Simulation summary

We ran r2SCAN with HSE06 band edges on C on N's site in LiBeN (P21/c) (in the growth that favours it most) and found that its formation energy with Fermi level in mid gap is 1.88 eV.
When a Li substitutional on Sr in SrZn₂Sb₂ (P3̄m1, No. 164) (in the growth environment that most promotes this defect) is calculated with r2SCAN+rVV10 with HSE06 band edges, the formation energy with Fermi level in mid gap is 0.19 eV.
We ran r2SCAN with HSE06 band edges on a Nd substitutional on Cd in CdZnSi₂P₄ (I4̄, No. 82) (in the growth environment that most promotes this defect) and found that its formation energy with Fermi level in mid gap is 2.05 eV.
We ran r2SCAN with HSE06 band edges on a Ta antisite on the vanadium site in Ta₉VO₂₅ (I4̄, No. 82) (in the growth environment that most promotes this defect) and found that its formation energy with Fermi level in mid gap is 0.09 eV.
We ran r2SCAN with HSE06 band edges on interstitial H in Ho₂Si₄CN₆ (P2₁/c, No. 14) (in the growth environment that most promotes this defect) and found that its formation energy with Fermi level in mid gap is 1.34 eV.
When a Ti monovacancy in anatase (TiO₂) (in the growth environment that most promotes this defect) is calculated with r2SCAN with HSE06 band edges (remark: further charges may be stable), the formation energy with Fermi level in mid gap is 5.22 eV.
When Se on S's site in Co3InSnS2 (R-3m) (in the growth that favours it most) is calculated with r2SCAN with HSE06 band edges, the formation energy with Fermi level in mid gap is 0.39 eV.
We ran r2SCAN+rVV10 with HSE06 band edges on Li on Pb's site in rock-salt PbTe (Fm-3m) (in the growth that favours it most) and found that its formation energy with Fermi level in mid gap is -0.07 eV.
We ran r2SCAN with HSE06 band edges on a S antisite on the Se site in CuBSeS (Cc, No. 9) (in the growth environment that most promotes this defect) and found that its formation energy with Fermi level in mid gap is -0.04 eV.
When Li on Zn's site in AgZnGaS3 (Cm) (in the growth that favours it most) is calculated with r2SCAN with HSE06 band edges (remark: further charges may be stable), the formation energy with Fermi level in mid gap is -0.11 eV.
We ran r2SCAN+rVV10 with HSE06 band edges on a F substitutional on S in ordered GeSe₀.₅S₀.₅ (P2₁/m, No. 11) (in the growth environment that most promotes this defect) (remark: further charges may be stable) and found that its formation energy with Fermi level in mid gap is 1.34 eV.
We ran r2SCAN with HSE06 band edges on an O substitutional on S in marcasite FeS₂ (Pnnm, No. 58) (in the growth environment that most promotes this defect) and found that its formation energy with Fermi level in mid gap is 1.89 eV.
When interstitial H in ordered Mg₀.₇₅Hg₀.₂₅Se (Pmn2₁, No. 31) (in the growth environment that most promotes this defect) is calculated with r2SCAN+rVV10 with HSE06 band edges (remark: further charges may be stable), the formation energy with Fermi level in mid gap is 1.30 eV.
We ran r2SCAN+rVV10 with HSE06 band edges on a Se monovacancy in Mg₂In₂Se₅ (P3̄m1, No. 164) (1a position (0, 0, 0), optimal growth conditions for forming this defect) (remark: further charges may be stable) and found that its formation energy with Fermi level in mid gap is 0.37 eV.
We ran r2SCAN with HSE06 band edges on a Si substitutional on N in Sr₃Co(CN)₃ (P6₃/m, No. 176) (in the growth environment that most promotes this defect) (remark: further charges may be stable) and found that its formation energy with Fermi level in mid gap is 2.84 eV.
We ran r2SCAN with HSE06 band edges on an Al substitutional on Hf in Er₂HfS₅ (Pnma, No. 62) (in the growth environment that most promotes this defect) (remark: further charges may be stable) and found that its formation energy with Fermi level in mid gap is 0.77 eV.
When a H monovacancy in klebelsbergite (Sb₄O₄(SO₄)(OH)₂) (4a position, fractional coordinates 0.14, -0.02, 0.11, equilibrated with the crystal's decomposition phases) is calculated with r2SCAN with HSE06 band edges (remark: further charges may be stable), the formation energy with Fermi level in mid gap is 0.30 eV.
When a Ca antisite on the Sc site in CaSc₂O₄ (Cmcm, No. 63) (in the growth environment that most promotes this defect) is calculated with r2SCAN with HSE06 band edges (remark: further charges may be stable), the formation energy with Fermi level in mid gap is 0.41 eV.
We ran r2SCAN with HSE06 band edges on interstitial H in Cu2CdSiSe2S2 (C2) (in the growth that favours it most) and found that its formation energy with Fermi level in mid gap is 1.83 eV.
When Cl on S's site in ZrS3 (Cmcm) (site 4c at 0 0.72 0.25, in the growth that favours it most) is calculated with r2SCAN+rVV10 with HSE06 band edges, the formation energy with Fermi level in mid gap is 0.51 eV.
We ran r2SCAN with HSE06 band edges on interstitial O in SnB₄O₇ (Pmn2₁, No. 31) (in the growth environment that most promotes this defect) (remark: further charges may be stable) and found that its formation energy with Fermi level in mid gap is 4.14 eV.
We ran r2SCAN+rVV10 with HSE06 band edges on interstitial Mg in ordered MgTe₀.₅Se₀.₅ (P3m1, No. 156) (in the growth environment that most promotes this defect) (remark: further charges may be stable) and found that its formation energy with Fermi level in mid gap is 0.55 eV.
We ran r2SCAN with HSE06 band edges on a Rh monovacancy in arsenopyrite-type RhSb₂ (in the growth environment that most promotes this defect) (remark: further charges may be stable) and found that its formation energy with Fermi level in mid gap is 2.47 eV.
When interstitial Li in wurtzite SiC (in the growth environment that most promotes this defect) is calculated with r2SCAN with HSE06 band edges, the formation energy with Fermi level in mid gap is 1.70 eV.